Computed values

crystal	case	functional	highest power factor over relaxation time (300 K) [×10¹⁰ W/(m K² s)]	highest power factor over relaxation time (600 K) [×10¹⁰ W/(m K² s)]	highest power factor over relaxation time (900 K) [×10¹⁰ W/(m K² s)]
tetragonal cesium lead bromide	electron carriers	HSE06 with spin–orbit coupling	1.8	5.2	11